crystal, symmetry, method, remark, result
FeAl₂F₉, No. 164, DFT (PBE), other calculations of this phase find no net moment, magnetic moment 5.00 μB/formula unit
α-Ti₃O₅, -, DFT (PBEsol), -, total magnetic moment 1.60 μB per formula unit
V₃Si₂O₈, No. 14, r2SCAN meta-GGA, the magnetic order is undecided, net moment per formula unit 7.00 μB
Cs₂MnH₉, No. 194, r2SCAN meta-GGA, -, total spin moment 0.00 μB/formula unit
Mn₃Ge, No. 221, revPBE, other calculations of this phase find no net moment, net magnetic moment 5.11 μB/formula unit
CuTa2O6, P42/mnm, HLE17, other calculations of this phase find no net moment, total spin moment 1.00 μB per formula unit
Ni9Pd2B10, C2/m, r2SCAN meta-GGA, -, total moment μ_tot 0.00 μB per formula unit
K2CoGeO4, I-4, r2SCAN+U, -, total spin moment per formula unit 3.00 μB
LaLu(BO₃)₂, No. 148, r2SCAN meta-GGA, -, magnetic moment 0.00 μB per formula unit
Ti₃Nb₂Mn₅, No. 164, r2SCAN meta-GGA, -, magnetic moment 5.98 μB per formula unit
hematite (Fe₂O₃), -, r2SCAN+U, in its own antiferromagnetic order, total spin moment 0.00 μB per formula unit
K₂CN₂, No. 12, r2SCAN meta-GGA, -, total magnetic moment 0.00 μB per formula unit